According to r2SCAN+rVV10 with HSE06 band edges, the point defect Si_B in CaB₅O₈(OH)·H₂O (space group P2₁/c) (Wyck. 4e, frac. coords 0.32 0.05 0.65, defect's lowest-energy growth limit) has a ΔE_f(q = +1) with the Fermi energy at the VBM of -1.79 eV and a ΔE_f(q = -1) with the Fermi energy at the VBM of 7.50 eV.
According to r2SCAN with HSE06 band edges, the point defect F_O in rubidium lead oxide Rb₂PbO₃ (space group Pnma) (Wyckoff 4c, x = 0.34, y = 0.25, z = 0.39, in the chemical potential limit that most favors the defect) (remark: further charges may be stable) has a ΔE_f(q = +1) with the Fermi energy at the VBM of -0.85 eV and a ΔE_f(q = -1) with the Fermi energy at the VBM of 3.57 eV.
According to r2SCAN with HSE06 band edges, the point defect F_O in ordered Sr₀.₈Ca₀.₂O (space group I4/m) (2b site (0, 0, 0.5), under growth conditions most favorable to the defect) (remark: further charges may be stable) has a ΔE_f(q = +1) with the Fermi energy at the VBM of -3.62 eV and a ΔE_f(q = 0) with the Fermi energy at the VBM of 1.25 eV.
According to r2SCAN with HSE06 band edges, N on Se's site in FeSbSe (space group P21/c) (in the growth that favours it most) has a ΔE_f(q = +3) with the Fermi energy at the VBM of 0.82 eV and a ΔE_f(q = +2) with the Fermi energy at the VBM of 1.10 eV.
At the r2SCAN with HSE06 band edges level, Cl on O's site in LuBiO3 (space group Pnma) (site 8d at 0.18 0.56 0.67, in the growth that favours it most) (remark: further charges may be stable) shows a ΔE_f(q = +1) with the Fermi energy at the VBM of 0.73 eV.
According to r2SCAN with HSE06 band edges, interstitial Nb in CuNbS3 (space group Pnma) (in the growth that favours it most) (remark: further charges may be stable) has a ΔE_f(q = +5) with the Fermi energy at the VBM of -0.68 eV, a ΔE_f(q = +4) with the Fermi energy at the VBM of -0.42 eV, a ΔE_f(q = +3) with the Fermi energy at the VBM of 0.10 eV and a ΔE_f(q = +2) with the Fermi energy at the VBM of 0.92 eV.
According to r2SCAN+rVV10 with HSE06 band edges, N on S's site in AgIn2AsS2 (space group I-4m2) (in the growth that favours it most) (remark: further charges may be stable) has a ΔE_f(q = +1) with the Fermi energy at the VBM of 4.03 eV, a ΔE_f(q = 0) with the Fermi energy at the VBM of 3.30 eV and a ΔE_f(q = -1) with the Fermi energy at the VBM of 3.87 eV.
According to r2SCAN+rVV10 with HSE06 band edges, Cl on O's site in β-PbO (space group Pbcm) (in the growth that favours it most) has a ΔE_f(q = +1) with the Fermi energy at the VBM of -0.45 eV, a ΔE_f(q = 0) with the Fermi energy at the VBM of 2.50 eV and a ΔE_f(q = -1) with the Fermi energy at the VBM of 5.58 eV.
According to r2SCAN+rVV10 with HSE06 band edges, the point defect Vac_As in Cs₃AsS₄ (space group Pnma) (in the growth limit that most favours this defect) has a ΔE_f(q = +3) with the Fermi energy at the VBM of -1.00 eV, a ΔE_f(q = +2) with the Fermi energy at the VBM of -1.20 eV, a ΔE_f(q = +1) with the Fermi energy at the VBM of -1.09 eV, a ΔE_f(q = 0) with the Fermi energy at the VBM of 1.48 eV, a ΔE_f(q = -1) with the Fermi energy at the VBM of 3.65 eV and a ΔE_f(q = -2) with the Fermi energy at the VBM of 7.34 eV.
At the r2SCAN with HSE06 band edges level, the point defect Cl_O in yttrium hafnium oxide Y₄Hf₃O₁₂ (space group P1̄) (2i, frac. coords. 0.48 0.12 0.41, growth conditions minimizing the defect's E_form) shows a ΔE_f(q = +1) with the Fermi energy at the VBM of -2.25 eV and a ΔE_f(q = -1) with the Fermi energy at the VBM of 7.58 eV.
At the r2SCAN with HSE06 band edges level, the point defect Vac_K in KHfS₂F (space group P2₁/m) (in the growth limit that most favours this defect) (remark: further charges may be stable) shows a ΔE_f(q = 0) with the Fermi energy at the VBM of 1.35 eV and a ΔE_f(q = -1) with the Fermi energy at the VBM of 2.05 eV.
At the r2SCAN+rVV10 with HSE06 band edges level, the point defect Li_Cd in cadmium beryllium telluride Cd₃BeTe₄ (space group P4̄3m) (in the growth limit that most favours this defect) shows a ΔE_f(q = +1) with the Fermi energy at the VBM of 1.40 eV, a ΔE_f(q = 0) with the Fermi energy at the VBM of 0.85 eV and a ΔE_f(q = -1) with the Fermi energy at the VBM of 0.98 eV.
According to r2SCAN with HSE06 band edges, the point defect Vac_O in AgPO₃ (space group P2₁/c) (Wyck. 4e, frac. coords 0.38 0.73 0.06, defect's lowest-energy growth limit) (remark: further charges may be stable) has a ΔE_f(q = +1) with the Fermi energy at the VBM of 1.43 eV and a ΔE_f(q = 0) with the Fermi energy at the VBM of 1.39 eV.
According to r2SCAN+rVV10 with HSE06 band edges, Mg on Y's site in YScSe3 (space group C2/m) (in the growth that favours it most) (remark: further charges may be stable) has a ΔE_f(q = +1) with the Fermi energy at the VBM of 1.61 eV, a ΔE_f(q = 0) with the Fermi energy at the VBM of 1.05 eV and a ΔE_f(q = -1) with the Fermi energy at the VBM of 1.07 eV.
At the r2SCAN+rVV10 with HSE06 band edges level, the point defect Vac_Sn in zinc tin selenide Zn₂SnSe₄ (space group I4̄) (in the growth limit that most favours this defect) (remark: further charges may be stable) shows a ΔE_f(q = +2) with the Fermi energy at the VBM of 1.07 eV, a ΔE_f(q = +1) with the Fermi energy at the VBM of 1.66 eV, a ΔE_f(q = 0) with the Fermi energy at the VBM of 2.68 eV, a ΔE_f(q = -1) with the Fermi energy at the VBM of 3.91 eV, a ΔE_f(q = -2) with the Fermi energy at the VBM of 5.32 eV and a ΔE_f(q = -3) with the Fermi energy at the VBM of 7.12 eV.
According to r2SCAN with HSE06 band edges, Ti on V's site in ε-Ag2V4O11 (space group C2/m) (site 4i at 0.15 0 0.15, in equilibrium with the phases into which the crystal would decompose) (remark: further charges may be stable) has a ΔE_f(q = +1) with the Fermi energy at the VBM of 1.19 eV and a ΔE_f(q = -1) with the Fermi energy at the VBM of 2.18 eV.